Crystal	Space group	Method	Result
hafnium molybdate	P-3m1, No. 164	r²SCAN+rVV10	unit-cell volume 165.4 Å³; number of atoms in the cell 11; volume per atom 15.04 Å³
Sc3BPb	Pm-3m	PET-OMAD-S (machine-learned potential)	unit cell volume (5 atoms) 99.15 Å³
ScPd2Ga	P63/mmc, No. 194	HSE06 hybrid DFT	volume of the unit cell 136.6 Å³; number of atoms in the cell 8
Ba2LuIrO6	Fm-3m, No. 225	r2SCAN meta-GGA	unit-cell volume (40 atoms) 568.8 Å³; volume per atom 14.22 Å³
Fe2SbBr	R-3m	DFT (PBEsol)	volume of the conventional unit cell (hexagonal axes) 243.6 Å³; number of atoms in the cell 12
MgCd3S2Te2	Fmm2, No. 42	PET-OMAD-S (machine-learned potential)	conventional cell volume (32 atoms) 919.2 Å³
MgCd2Te3	Cc, No. 9	r²SCANh	cell volume V (24 atoms) 830.4 Å³
Ti4C2GeCd	P-6m2, No. 187	SevenNet-l3i5 (machine-learned potential)	cell volume (Z = 1) 114.4 Å³; volume per atom 14.30 Å³
SnCdSe2	P-4m2	DFT (PBEsol)	unit cell volume 254.8 Å³; number of formula units Z 2; volume per atom 31.85 Å³
bcc metallic silver	-	DFT (PBEsol)	cell volume V (2 atoms) 33.49 Å³; volume per atom 16.74 Å³
Pb2SSe	R-3m, No. 166	r²SCAN+rVV10	unit cell volume (hexagonal axes) 330.6 Å³; number of formula units Z 3
Li7Sn	Im-3m, No. 229	DFT (PBE)	unit-cell volume (16 atoms) 299.4 Å³